DFT results

| Crystal | Symmetry | Method | Result |
|---|---|---|---|
| Nb3Ru | Cmcm, orthorhombic | GGA-PBEsol | cell volume (16 atoms) 260.7 Å³ |
| AlSiSe | R-3m, rhombohedral | rVV10 | cell volume (hexagonal axes, Z = 6) 432.9 Å³ |
| α-Ta5Si3 | I4/mcm | r2SCAN+rVV10 | cell volume (32 atoms) 501.8 Å³ |
| Ge5SSe2Te2 | R3m, rhombohedral | MACE-MPA-0 (machine-learned potential) | cell volume (hexagonal axes) 713.3 Å³; number of atoms in the cell 30; volume per atom 23.78 Å³ |